Calculated properties

BaY2In2 in P4/mbm, no. 127 by r2SCAN meta-GGA -> formation energy relative to the convex hull 89 meV/atom, cohesive energy Ec 3.49 eV per atom, DOS(EF) 0.78 per eV per atom, γ_band 9.15 mJ/(mol K²), calculated density 5.84 g/cc
LaYGa2 in Fm-3m by r2SCAN meta-GGA -> formation energy relative to the convex hull 97 meV/atom, cohesive energy Ec 4.06 eV per atom, DOS(EF) 0.42 per eV per atom, γ_band 3.96 mJ/(mol K²), calculated density 6.15 g/cc
VFePd2 in P4/mmm, no. 123 by r2SCAN meta-GGA -> formation energy relative to the convex hull 5 meV/atom, cohesive energy Ec 4.62 eV per atom, DOS(EF) 0.60 per eV per atom, γ_band 5.60 mJ/(mol K²), calculated density 9.46 g/cc
La2MnC2 in C2/m, no. 12 by r2SCAN meta-GGA -> formation energy relative to the convex hull 95 meV/atom, cohesive energy Ec 5.44 eV per atom, DOS(EF) 0.35 per eV per atom, γ_band 4.10 mJ/(mol K²), calculated density 6.50 g/cc
Zn5Ga4Al2 in C2/m, no. 12 by r2SCAN meta-GGA -> formation energy relative to the convex hull 57 meV/atom, cohesive energy Ec 2.30 eV per atom, DOS(EF) 0.29 per eV per atom, γ_band 7.6 mJ/(mol K²), calculated density 6.08 g/cc
LaY2Mg3RhIr2 in Amm2, no. 38 by r2SCAN meta-GGA -> formation energy relative to the convex hull 13 meV/atom, cohesive energy Ec 4.78 eV per atom, DOS(EF) 0.54 per eV per atom, γ_band 11.34 mJ/(mol K²), calculated density 7.66 g/cc, formation energy per atom including spin-orbit coupling -0.653 eV per atom
V5P2N in Pbam, no. 55 by r2SCAN meta-GGA -> formation energy relative to the convex hull 24 meV/atom, cohesive energy Ec 5.34 eV per atom, DOS(EF) 0.49 per eV per atom, γ_band 9.20 mJ/(mol K²), calculated density 6.01 g/cc
AgInBi in F-43m, no. 216 by r²SCAN+rVV10 -> formation energy relative to the convex hull 110 meV/atom, cohesive energy Ec 2.72 eV per atom, DOS(EF) 0.47 per eV per atom, γ_band 3.33 mJ/(mol K²), calculated density 9.06 g/cc, formation energy per atom including spin-orbit coupling 0.061 eV per atom
Ca2Ni5Zn12 in R-3m, no. 166 by r2SCAN meta-GGA -> formation energy relative to the convex hull 33 meV/atom, cohesive energy Ec 2.63 eV per atom, DOS(EF) 0.47 per eV per atom, γ_band 21.1 mJ/(mol K²), calculated density 6.94 g/cc
CaMn2B6 in Immm by r2SCAN meta-GGA -> formation energy relative to the convex hull 11 meV/atom, cohesive energy Ec 5.53 eV per atom, DOS(EF) 0.22 per eV per atom, γ_band 4.77 mJ/(mol K²), calculated density 4.30 g/cc
Nb4SiB in P4/mcc by r2SCAN meta-GGA -> formation energy relative to the convex hull 42 meV/atom, cohesive energy Ec 6.70 eV per atom, DOS(EF) 0.44 per eV per atom, γ_band 6.30 mJ/(mol K²), calculated density 7.58 g/cc
IrPt4Zn5 in P4/mmm by r2SCAN meta-GGA -> formation energy relative to the convex hull 22 meV/atom, cohesive energy Ec 4.25 eV per atom, DOS(EF) 0.28 per eV per atom, γ_band 6.6 mJ/(mol K²), calculated density 15.36 g/cc, formation energy per atom including spin-orbit coupling -0.504 eV per atom
CrNi5Ir2 in Pbam, no. 55 by r2SCAN meta-GGA -> formation energy relative to the convex hull 100 meV/atom, cohesive energy Ec 5.12 eV per atom, DOS(EF) 1.08 per eV per atom, γ_band 20.32 mJ/(mol K²), calculated density 12.69 g/cc, formation energy per atom including spin-orbit coupling -0.001 eV per atom
La3Ir2 in R-3c by r2SCAN meta-GGA -> formation energy relative to the convex hull 16 meV/atom, cohesive energy Ec 5.94 eV per atom, DOS(EF) 0.43 per eV per atom, γ_band 5.05 mJ/(mol K²), calculated density 8.87 g/cc, formation energy per atom including spin-orbit coupling -0.686 eV per atom
Sr6GaAl2 in Immm, no. 71 by r2SCAN meta-GGA -> formation energy relative to the convex hull 86 meV/atom, cohesive energy Ec 2.45 eV per atom, DOS(EF) 0.73 per eV per atom, γ_band 15.57 mJ/(mol K²), calculated density 3.12 g/cc
Sr2FeSnO6 in P4/mmm, no. 123 by r²SCAN+U -> formation energy relative to the convex hull 42 meV/atom, DOS(EF) 0.07 per eV per atom, γ_band 1.6 mJ/(mol K²), calculated density 5.94 g/cc, formation energy per atom including spin-orbit coupling -2.359 eV per atom